{"formula": "Cs2CePu2Se6", "sg": "C2/m", "xc": "r²SCAN+rVV10", "density of states effective mass for electrons [m₀]": 7.3, "conduction band effective density of states Nc at 300 K [cm^-3]": 4.9e+20, "E(next same-spin CB) − E(lowest CB) [eV]": 0.01, "exchange splitting between the conduction band minima of the two spin channels [eV]": 0.42, "hole density-of-states effective mass [m₀]": 17, "Nv at 300 K [cm^-3]": 1.7e+21}
{"formula": "AlHO3Sr2", "sg": "I4mm", "case": "(110) plane strained biaxially by +1.5%", "xc": "HSE06+BSE", "lowest direct exciton binding energy [eV]": 0.639, "energy of the lowest optically active exciton [eV]": 5.132, "refractive index n at 589 nm with electron-hole interaction": 2.021}
{"formula": "titanium tantalum silicide Ti2TaSi2", "sg": "P4/mbm", "xc": "r2SCAN", "incompressibility [GPa]": 175}
{"formula": "intermetallic Mg2Ag6Zn", "sg": "P4_2/mnm", "xc": "r2SCAN", "calculated energy gap [eV]": 0.00}
{"formula": "Ta3PdAg", "sg": "I4mm", "xc": "r2SCAN", "Ta 5d projected DOS at the Fermi level (states/eV per Ta atom)": 0.61, "Pd 4d projected DOS at the Fermi level (states/eV per Pd atom)": 0.18, "Ag 4d projected DOS at the Fermi level (states/eV per Ag atom)": 0.057}
{"formula": "nickel gold oxide NiAuO2", "sg": "R-3m", "xc": "r²SCAN+U", "principal EFG component Vzz at the Ni site [×10²¹ V/m²]": 0.45, "asymmetry parameter η of the Ni EFG tensor": 0.00, "Ni quadrupolar coupling constant CQ (absolute value) [MHz]": 1.75, "maximum nickel nuclear quadrupole resonance (NQR) frequency [MHz]": 0.873, "principal EFG component Vzz at the O site [×10²¹ V/m²]": 6.19, "asymmetry parameter η of the O EFG tensor": 0.00}
{"formula": "Al4SiC4", "sg": "P63mc", "case": "at 300 K", "xc": "r2SCAN", "κ_lat [W m⁻¹ K⁻¹]": 28, "lattice thermal conductivity κl in the absence of isotopic disorder [W m⁻¹ K⁻¹]": 29, "lattice thermal conductivity at a grain size of 100 nm [W m⁻¹ K⁻¹]": 17, "lattice thermal diffusivity [mm²/s]": 12, "heat capacity at constant volume (Cv) [MJ/(m³ K)]": 2.35, "heat-capacity-weighted anharmonic phonon linewidth as a percentage of frequency": 0.89}
{"formula": "RbClO3", "sg": "R3m", "xc": "vdW-DF-cx", "lattice parameter a [Å]": 6.068, "c-axis lattice parameter [Å]": 8.189, "experiment": "a = 6.092, c = 8.173 Å (KBrO3 type)"}
{"formula": "gallium bismuth antimonide Ga8Bi3Sb5", "sg": "P1", "xc": "r²SCAN+rVV10", "rigidity modulus [GPa]": 31, "Young's modulus [GPa]": 77}
{"formula": "BiClSe", "sg": "Pmmn", "xc": "rVV10", "remark": "without LO-TO splitting", "highest phonon wavenumber at q = 0 (without LO–TO splitting) [cm^-1]": 203}
{"formula": "CoNiS2Sb2", "sg": "P2_1", "xc": "r2SCAN", "Bader volume averaged over Ni sites [Å³]": 12.0, "Bader volume averaged over Co sites [Å³]": 11.6, "Bader volume averaged over Sb sites [Å³]": 20.6, "Bader volume averaged over S sites [Å³]": 19.0}
{"formula": "rubidium lutetium oxide RbLuO2", "sg": "P6_3/mmc", "xc": "r2SCAN", "splitting of the top two valence bands [eV]": 0.00}
{"formula": "intermetallic CaMgPd", "sg": "Pnma", "case": "(010) face, 8.6 Å thick film", "xc": "HSE06", "calculated energy gap [eV]": 0.00}
{"formula": "strontium silver indium germanide Sr2Ag3In4Ge", "sg": "P-4m2", "xc": "r2SCAN", "bare conduction-electron plasma energy Ep [eV]": 4.75, "minimum unscreened plasma energy over polarizations [eV]": 3.40, "lowest plasmon frequency [eV]": 10.91, "plasmonic quality factor −ε1/ε2 at 633 nm": 0.68, "absorptance averaged over the solar spectrum in the opaque limit [%]": 34, "daylight transmittance of a 10 nm film [%]": 32}
{"formula": "scandium indium tin fluoride ScInSnF6", "sg": "P3m1", "xc": "r²SCAN+rVV10", "Sc–F nearest-neighbor distance [Å]": 1.97, "Sn–F nearest-neighbor distance [Å]": 2.14, "In–F nearest-neighbor distance [Å]": 2.41}
{"formula": "intermetallic V3Mn4Ga", "sg": "Pmmm", "xc": "r2SCAN", "remark": "metallic, and in good metals electrons carry most of the heat", "ratio of bulk modulus to shear modulus": 1.20, "longitudinal speed of sound [km/s]": 5.37, "transverse sound velocity [km/s]": 3.37, "mean acoustic wave velocity [km/s]": 3.71, "Debye temp. [K]": 463, "theoretical minimum κL [W m⁻¹ K⁻¹]": 1.2}